Calculated properties

PET-OMat-S+D3(BJ) (machine-learned potential) predicts that KNa2TlBrCl3 (Pm) has a cell volume of 220.4 Å³ and a number of formula units Z of 1.
PBEsol predicts that orthorhombic Hf6Co4Si3Ge3 (Amm2) has a cell volume of 484.9 Å³, a number of formula units Z of 2 and a volume per atom of 15.15 Å³.
r²SCANh gives tetragonal Pb16Zr4Ti12O47Se (I4mm) a cell volume (Z = 2) of 2234 Å³.
PBEsol gives Ca3MgO4 (Pm-3m) a cell volume of 101.6 Å³ and a number of atoms in the cell of 8.
r2SCAN predicts that tetragonal Y2IrSi2 (P4/mbm) has a cell volume (Z = 2) of 189.0 Å³.
PBE gives tetragonal FeCoPd (I4mm) a cell volume of 77.86 Å³, a number of atoms in the cell of 6 and a volume per atom of 12.98 Å³.
r2SCAN gives CoNiB (Fmmm) a cell volume (24 atoms) of 206.2 Å³.
r2SCAN gives Ti4Al (P21/m) a cell volume (10 atoms) of 168.6 Å³ and a volume per atom of 16.86 Å³.
r2SCAN predicts that Er3Pt2 (R-3) has a cell volume (hexagonal axes, 45 atoms) of 1048 Å³.
HSE06 predicts that tetragonal Cr12GaSn2 (I4/m) has a cell volume of 372.5 Å³ and a number of atoms in the cell of 30.
PBE0 predicts that NaAuSb (Pnma) has a cell volume (Z = 4) of 286.8 Å³.
PBE gives cubic TlMgLaMoO6 (F-43m) a cell volume of 514.5 Å³, a number of formula units Z of 4 and a volume per atom of 12.86 Å³.
PBE gives SnSi4Ge5 (Cm) a cell volume of 465.9 Å³ and a number of formula units Z of 2.
PBE gives rock-salt aluminium arsenide (Fm-3m) a cell volume of 149.9 Å³ and a number of atoms in the cell of 8.
MACE-MPA-0+D3(BJ) (machine-learned potential) gives monoclinic KTaO3 (potassium metatantalate) (C2/c) a cell volume of 650.9 Å³, a number of formula units Z of 8 and a volume per atom of 16.27 Å³.
WC predicts that hexagonal AuSi (P63/mmc) has a cell volume of 71.80 Å³, a number of formula units Z of 2 and a volume per atom of 17.95 Å³.
r²SCAN+U gives triclinic Na12Co4(CO3)4(PO4)3(SeO4) (P1) a cell volume of 607.9 Å³, a number of atoms in the cell of 52 and a volume per atom of 11.69 Å³.
r²SCAN+rVV10 predicts that BaAg4O3 (Pbcm) has a cell volume of 566.1 Å³, a number of formula units Z of 4 and a volume per atom of 17.69 Å³.
r2SCAN predicts that tsumoite (bismuth monotelluride) has a cell volume of 434.6 Å³ and a number of atoms in the cell of 12.
r2SCAN gives tetragonal YFe2Si2 (I4/mmm) a cell volume (Z = 2) of 156.0 Å³.
r2SCAN predicts that Ge3C (P21/m) has a cell volume of 140.1 Å³ and a number of atoms in the cell of 8.
r²SCAN+D4+SOC predicts that rhombohedral InAl3P2Sb2 (R3m) has a cell volume (hexagonal axes) of 620.0 Å³, a number of formula units Z of 3 and a volume per atom of 25.84 Å³.
PBE gives tetragonal Ca5Co2Cd (I4/mcm) a cell volume of 899.2 Å³ and a number of formula units Z of 4.
r2SCAN gives Ir5Sn7 (I4mm) a cell volume (Z = 2) of 478.3 Å³.
rVV10 predicts that NbSe2Br2 (C2/m) has a cell volume (Z = 4) of 525.9 Å³.
rSCAN predicts that cubic BiSb (bismuth antimonide) (Fm-3m) has a cell volume of 258.0 Å³, a number of formula units Z of 4 and a volume per atom of 32.25 Å³.
r²SCAN+rVV10 gives trigonal Ca3O(OH)4 (P-3m1) a cell volume of 134.6 Å³ and a number of formula units Z of 1.
LDA+U gives KVBr6 (F-43m) a cell volume (32 atoms) of 935.9 Å³ and a volume per atom of 29.25 Å³.
SevenNet-0 (machine-learned potential) predicts that monoclinic CaPb3Ge2O8 (C2) has a cell volume of 452.1 Å³ and a number of formula units Z of 2.
HSE12s gives hexagonal Nb3Mo3Ge2Si (P-62m) a cell volume of 139.1 Å³ and a number of formula units Z of 1.
r2SCAN gives tetragonal W2NbAl (P42/mmc) a cell volume (Z = 2) of 127.4 Å³.
HSE06 predicts that orthorhombic GaAlB2Sb4 (Pmm2) has a cell volume of 185.3 Å³ and a number of formula units Z of 1.